Computed values

Compound, Symmetry, Method, Result
Pd2CoPtGe4, Pm, MACE-MPA-0 (machine-learned potential), volume of the conventional unit cell (Z = 1) 125.3 Å³
NaAuSb (sodium gold antimonide), "F-43m, no. 216", DFT (r2SCAN), conventional cell volume 286.0 Å³; number of formula units Z 4; volume per atom 23.83 Å³
LaYAl2O6 (lanthanum yttrium aluminum oxide), "Imm2, no. 44", DFT-PBE, volume of the conventional unit cell 215.4 Å³; number of atoms in the cell 20
intermetallic NbRuAl2, "P4/mmm, no. 123", hybrid DFT (HSE06), conventional cell volume (Z = 1) 59.44 Å³; volume per atom 14.86 Å³